DFT results

compound; symmetry; method; result
O5 Si1 W1; Amm2, no. 38; DFT-r2SCAN; cell volume V (Z = 2) 160.0 Å³
GeBi2S2Te2; R3m; rVV10; cell volume V (hexagonal axes, 21 atoms) 619.8 Å³
Ge1 Ir3; I4/mcm, no. 140; PET-OMAD-S (machine-learned potential); cell volume V (Z = 4) 225.8 Å³
C1 O1 Rb1; I4/mmm, no. 139; MACE-MPA-0 (machine-learned potential); "cell volume V 234.1 Å³; number of atoms in the cell 12"
I1 O4 Y3; P4/mmm, no. 123; DFT-r2SCAN; "cell volume V 144.3 Å³; number of atoms in the cell 8"
Bi4 Ca3; Cmcm, no. 63; r2SCAN+rVV10; cell volume V (28 atoms) 892.9 Å³
Ga5 Ni2 Sr1; Immm, no. 71; PET-OMat-S (machine-learned potential); "cell volume V (Z = 2) 282.5 Å³; volume per atom 17.66 Å³"
TiCu3Au2; C2/m; DFT-r2SCAN; "cell volume V 2220 Å³; number of atoms in the cell 156; volume per atom 14.23 Å³"
Hf6 N10 Sc1 Ti1; C2/m, no. 12; DFT-r2SCAN; "cell volume V (36 atoms) 415.8 Å³; volume per atom 11.55 Å³"
Ga1 Gd2 Hf3 N3; Cmcm, no. 63; DFT-r2SCAN; "cell volume V (Z = 4) 574.6 Å³; volume per atom 15.96 Å³"
Ca2 O24 S6 Sn1 Ti1; R3, no. 146; r2SCANh; cell volume V (hexagonal axes, 102 atoms) 1511 Å³
LuZrNS; R3m; DFT-PBE; cell volume V (hexagonal axes, 24 atoms) 375.4 Å³
Fe1 Ru1; Pm3̄m, no. 221; DFT-r2SCAN; "cell volume V 25.96 Å³; number of atoms in the cell 2; volume per atom 12.98 Å³"
gallium arsenide; -; optB88-vdW; "cell volume V 193.1 Å³; number of formula units Z 4; volume per atom 24.14 Å³"
As1 Cr1 O5; Cc, no. 9; DFT-r2SCAN; "cell volume V 398.2 Å³; number of atoms in the cell 28"
Ca(H2PO2)2; C2/c; DFT-r2SCAN; "cell volume V 562.8 Å³; number of formula units Z 4"